Computed values

Crystal, Space group, Functional, Result
Sc6HfZrO12, Pm, GGA-PBEsol, unit-cell volume 217.0 Å³; number of atoms in the cell 20; volume per atom 10.85 Å³
ZrLu₄CaN₆, C2/m, r²SCAN, unit-cell volume 320.2 Å³; number of atoms in the cell 24